Calculated properties

With r²SCAN, we obtain for Fe2ReAl (Fm-3m) a unit cell volume (16 atoms) of 204.3 Å³ and a volume per atom of 12.77 Å³.